Al2CTe (space group I-42d) by G0W0 with the Wannier-Mott model (from r2SCAN) => energy of the lowest direct exciton by G0W0 and the Bethe-Salpeter equation 1.68 eV
monoclinic CaBeC2O6 (space group C2/c) by G0W0 with the Bethe-Salpeter equation (from r2SCAN) => energy of the lowest direct exciton by G0W0 and the Bethe-Salpeter equation 6.12 eV, calculated binding energy of the exciton that the optical gap counts 2.98 eV